DFT results

non-crystalline Ge0.47Sb0.09Te0.15Se0.29 by r2SCAN+rVV10 (remark: a learned potential made the glass) → constant-volume specific heat (harmonic approximation, 500 K) 0.282 J/g·K, constant-volume specific heat (harmonic approximation, 600 K) 0.283 J/g·K
amorphous Zn58In23Sn19 oxide by r2SCAN+rVV10 (remark: a learned potential made the glass) → constant-volume specific heat (harmonic approximation, 100 K) 0.195 J/g·K, constant-volume specific heat (harmonic approximation, 150 K) 0.280 J/g·K, constant-volume specific heat (harmonic approximation, 200 K) 0.344 J/g·K, constant-volume specific heat (harmonic approximation, 250 K) 0.390 J/g·K, constant-volume specific heat (harmonic approximation, 300 K) 0.423 J/g·K, constant-volume specific heat (harmonic approximation, 400 K) 0.464 J/g·K
a-Fe0.65Co0.24B0.11 by DFT-r2SCAN (remark: a learned potential made the glass) → constant-volume specific heat (harmonic approximation, 100 K) 0.234 J/g·K, constant-volume specific heat (harmonic approximation, 150 K) 0.327 J/g·K, constant-volume specific heat (harmonic approximation, 200 K) 0.380 J/g·K, constant-volume specific heat (harmonic approximation, 250 K) 0.411 J/g·K, constant-volume specific heat (harmonic approximation, 300 K) 0.430 J/g·K, constant-volume specific heat (harmonic approximation, 400 K) 0.452 J/g·K
Zr–Ni–Mo metallic glass (72 at.% Zr, 22 at.% Ni and 6 at.% Mo) by DFT-r2SCAN (remark: a learned potential made the glass) → constant-volume specific heat (harmonic approximation, 100 K) 0.214 J/g·K, constant-volume specific heat (harmonic approximation, 150 K) 0.254 J/g·K, constant-volume specific heat (harmonic approximation, 200 K) 0.271 J/g·K, constant-volume specific heat (harmonic approximation, 250 K) 0.279 J/g·K, constant-volume specific heat (harmonic approximation, 300 K) 0.284 J/g·K, constant-volume specific heat (harmonic approximation, 400 K) 0.289 J/g·K
non-crystalline Hf0.74Sc0.26O1.87 by r2SCAN+rVV10 (remark: a learned potential made the glass) → constant-volume specific heat (harmonic approximation, 500 K) 0.368 J/g·K, constant-volume specific heat (harmonic approximation, 600 K) 0.380 J/g·K
non-crystalline Ge0.17As0.1Te0.73 by r2SCAN+rVV10 (remark: a learned potential made the glass) → constant-volume specific heat (harmonic approximation, 500 K) 0.218 J/g·K, constant-volume specific heat (harmonic approximation, 600 K) 0.219 J/g·K
amorphous Co65B29Nb6 by DFT-r2SCAN (remark: a learned potential made the glass) → constant-volume specific heat (harmonic approximation, 500 K) 0.493 J/g·K, constant-volume specific heat (harmonic approximation, 600 K) 0.503 J/g·K
amorphous Sn11Te89 by r2SCAN+rVV10 (remark: a learned potential made the glass) → constant-volume specific heat (harmonic approximation, 500 K) 0.196 J/g·K, constant-volume specific heat (harmonic approximation, 600 K) 0.196 J/g·K